scheelite LaNbO₄, (001)-oriented surface, film thickness 8.8 Å
functional: GGA-PBE
surface electron affinity: 3.0 eV

SnGeSi in C2/m, (100)-oriented surface, 6.2 Å thick hydrogen-passivated film
functional: GGA-PBEsol
surface electron affinity: 3.8 eV

AlBN₂ in Cm, (010)-oriented surface, film thickness 4.1 Å
functional: HSE06@PBE
surface electron affinity: 3.2 eV

InS, sheet, parallel bilayer, S-on-S stacking
functional: PBE+D3(BJ)
electron affinity: 4.7 eV

BiSbSeTe₂ in R3m, sheet, 2L
functional: LDA
remark: doubtful
surface electron affinity: 4.8 eV

Mg3P2 in P-3m1, (11-20) surface, 10.3 Å film
functional: GGA-PBEsol
surface electron affinity: 3.6 eV

ilmenite-type ZnSnO₃ in R3̄, (0001)-oriented surface, film thickness 18.7 Å
functional: GGA-PBEsol
surface electron affinity: 5.2 eV

BaZrGe₂ in Pmn2₁, (100)-oriented surface, film thickness 3.9 Å
functional: GGA-PBE
surface electron affinity: 2.5 eV

PdTe₂ in Pa3̄, (001)-oriented surface, film thickness 6.8 Å
functional: r²SCAN
surface electron affinity: 4.8 eV

BiSbS₃, sheet
functional: GGA-PBE
remark: doubtful
electron affinity: 5.3 eV

HgS in P6₃mc, (101̄0)-oriented surface, film thickness 7.2 Å
functional: revTPSS
surface electron affinity: 4.6 eV

ordered GaSe₀.₅S₀.₅, sheet, bilayer, 180° twist, S on top of Ga
functional: r2SCAN+rVV10
remark: doubtful
electron affinity: 3.7 eV

Si₂GeN₄ in P2₁/m, (010)-oriented surface, film thickness 7.4 Å
functional: LDA
surface electron affinity: 5.1 eV

CuPt-ordered In2AsSb in R3m, (11-20) surface, 4.5 Å film
functional: GGA-PBEsol
surface electron affinity: 3.7 eV

ordered AlTe₀.₅Se₀.₅, sheet
functional: PBE+D3(BJ)
remark: doubtful
electron affinity: 3.6 eV

ScN, (001) film, approximately 11 Å thick, with In on the outermost Sc sites
functional: GGA-PBEsol
electron affinity: 4.0 eV

TeO₃ in R3̄c, (112̄0)-oriented surface, film thickness 7.6 Å
functional: GGA-PBE
surface electron affinity: 8.2 eV

SnSb2Te4, sheet, two layers, turned 180°, Te over Te
functional: r²SCAN
electron affinity: 4.2 eV

ordered MgTe₀.₂₅Se₀.₇₅ in R3m, (112̄0)-oriented surface, film thickness 4.3 Å
functional: GGA-PBEsol
surface electron affinity: 3.0 eV

InGaSSe, sheet, two layers, parallel, Se over Ga
functional: revPBE+D3(BJ)
electron affinity: 4.5 eV

ScTeCl, sheet, at the lattice parameters of GaTeCl
functional: HSE
electron affinity: 4.9 eV

Bi2SSe2, sheet, two layers, parallel, Se over S
functional: PBEsol+D3(BJ)
electron affinity: 4.9 eV

GeTe, (11-20) film, approximately 13 Å thick, with Pb on the outermost Ge sites
functional: SCAN
electron affinity: 3.7 eV

rhombohedral BiI3 in R-3, sheet, 4 layers
functional: r2SCAN+rVV10
surface electron affinity: 3.9 eV